Computed values

Nb on the Ti site in calcium titanium oxide (Ca2Ti3O8) (C2/m) (Wyck. 4h, x/a = 0, y/b = 0.27, z/c = 0.5) was studied in r2SCAN with HSE06 band edges (remark: further charges may be stable), where its (+1/0) level relative to the valence band maximum equals 3.62 eV. Within BEEF-vdW, silver copper antimonide (AgCuSb) (F-43m) (biaxial ε∥ = -1.5%, (001) plane) is found to have a lowest Γ-point phonon frequency excluding acoustic modes (imaginary reported as negative) of 91.94 cm-1. Within HSE06, a (10-14) slab of sodium niobium sulfide (NaNbS2) (P63/mmc) (outermost layer S, subsurface S, from the bulk band edges) is found to have a surface ionisation energy of 3.55 eV. O on the Cl site in SiS2-type BeCl2 (optimal growth conditions for forming the defect) was studied in r2SCAN+rVV10 with HSE06 band edges, where its defect formation energy of the +1 charge state for EF at the valence band edge equals 1.88 eV, its defect formation energy of the 0 charge state for EF at the valence band edge equals 3.21 eV and its defect formation energy of the -1 charge state for EF at the valence band edge equals 5.82 eV. francium chromium sulfide (FrCrS2) (R-3m) was studied in r2SCAN, where its magnetic moment per atom equals 0.75 μ_B/atom. the NbP(001)/GeS(001) contact was studied in r2SCAN+rVV10 with HSE06 band edges (remark: this method failed a lab check: a barrier's change between two metals on one substrate), where its barrier height ΦBn equals 1.12 eV and its barrier height ΦBp equals 0.57 eV. Zr on Y's site in Y3CuSiS7 (P63) was studied in r2SCAN with HSE06 band edges (remark: further charges may be stable), where its number of unpaired electrons (q = +1) equals 0.00 and its number of unpaired electrons (q = 0) equals 1. Within r2SCAN, laffittite (HgAgAsS3) (300 K) is found to have a frequency below which phonons contribute 50% of κL of 20 cm-1 and a frequency below which phonons contribute 90% of κL of 111 cm-1. ordered Hg0.5Cd0.5F3 (R-3) was studied in r2SCAN shifted to the HSE06 gap, where its ordinary index no at 589 nm (E ⊥ c) equals 2.62 and its nc(589 nm) equals 3.10. Within r2SCAN shifted to the HSE06 gap, scheelite LuLiF4 is found to have a threshold energy for direct absorption of 1 per micrometer of 10.30 eV, a computed absorption onset relative to the band gap of 0.23 eV, a threshold energy for direct absorption of 10 per micrometer of 11.04 eV, a linear absorption coefficient (direct transitions, 589 nm) of 0.00 per μm and an ideal solar cell efficiency for a 0.5 μm thick absorber with direct absorption only of 0.0 %. Within r2SCAN+U, silver copper fluoride (Ag3CuF7) (Cc) is found to have an energy above the ground-state hull of 45 meV per atom and a density of 5.72 g/cc. calcium nickel aluminum silicide (CaNi2AlSi) (I-4m2) was studied in MACE-MPA-0 (machine-learned potential), where its lowest Γ-point phonon frequency excluding acoustic modes (imaginary reported as negative) equals 132.0 cm-1.